Calculated properties

compound  space group  theory  result
GaPt<sub>4</sub>MgSc<sub>2</sub>  R-3m, #166  r2SCAN  volume of the unit cell (hexagonal axes, Z = 3) 392.6 Å³; volume per atom 16.36 Å³
Mg2W3O8  P63mc  r²SCAN+U  volume of the unit cell (26 atoms) 288.1 Å³